{"compound": "MgNi7H4", "space_group": "I4/mmm", "method": "DFT-PBE", "net moment [μB/atom]": 0.00}